{"compound": "BeCd₂Te₃", "space_group": "Cc, monoclinic", "method": "PET-OMat-S (machine-learned potential)", "lowest optical phonon at the zone centre (negative if imaginary) [cm⁻¹]": 35.31}
{"compound": "vacancy-ordered double perovskite Rb₂SeBr₆", "system": "at 2 GPa", "method": "HSE06", "calculated band gap [eV]": 2.3}
{"compound": "Cl₃F", "space_group": "Cmc2₁, orthorhombic", "method": "PBEsol+D3(BJ)", "formation energy [eV per atom]": -0.4}
{"compound": "CaNiRh₂Ga₄", "space_group": "R3̄m, rhombohedral", "method": "r²SCAN", "field gradient Vzz (Ca) [×10²¹ V/m²]": 0.35, "field gradient's asymmetry (Ca)": 0.00, "quadrupole coupling size (Ca) [MHz]": 0.348, "highest NQR line (Ca) [MHz]": 0.075, "field gradient Vzz (Ni) [×10²¹ V/m²]": 0.63, "field gradient's asymmetry (Ni)": 0.00}
{"compound": "ZrTaSnTe₆", "space_group": "Cm, monoclinic", "method": "optPBE-vdW", "density of states within about 0.2 eV of the Fermi level [states/eV per atom]": 0.352}
{"compound": "ScCo₆Si₆", "space_group": "P6/mmm, hexagonal", "method": "r²SCAN", "nearest neighbours (Si–Si) [Å]": 2.32, "nearest neighbours (Co–Si) [Å]": 2.33, "nearest neighbours (Sc–Si) [Å]": 2.58}
{"compound": "Nb₃MoRu₂", "space_group": "P4/mmm, tetragonal", "system": "under uniaxial strain of -1.5% in the [001] direction", "method": "PBEsol", "volume [Å³ per atom]": 16}
{"compound": "Ni₃CoInBi", "space_group": "P6̄m2, hexagonal", "method": "PBEsol", "volume [Å³ per atom]": 14}
{"compound": "W₂IrNi", "space_group": "Pmmm, orthorhombic", "method": "PBEsol", "Poisson's ratio (Hill average)": 0.308, "longitudinal speed of sound in a polycrystal [km/s]": 5.273, "transverse speed of sound in a polycrystal [km/s]": 2.778, "elastic Debye temperature [K]": 384.4}
{"compound": "MgFeSiO4", "space_group": "Pnma", "method": "r²SCAN+U", "electron density of states mass [m_e]": 0.52, "effective density of conduction states at 300 K [per cm³]": 9.5e+18, "distance to the next conduction band of its spin [eV]": 0.42, "hole mass [m_e]": 40, "hole density of states mass [m_e]": 20, "effective density of valence states at 300 K [per cm³]": 2.2e+21}
{"compound": "SrBr2", "space_group": "Pnma", "method": "HSE06", "calculated least direct gap [eV]": 5.69, "calculated band gap with spin-orbit coupling [eV]": 5.62}
{"compound": "monoclinic copper germanium sulphide", "space_group": "Cc, monoclinic", "measured": "thermal conductivity = 1.2 W/(m K) (polycrystal, 298 K)", "method": "Boltzmann equation in r²SCAN", "ratio of the best direction's lattice thermal conductivity to the worst's at 300 K by the Boltzmann equation in r2SCAN": 1.12, "lattice thermal conductivity in its worst direction at 300 K by the Boltzmann equation in r2SCAN [W/(m K)]": 5.69, "mean width of the phonons, as a share of their frequency, at 300 K by the Boltzmann equation in r2SCAN [%]": 3.46, "mean lattice thermal conductivity at 300 K by the Boltzmann equation in r2SCAN [W/(m K)]": 6.01}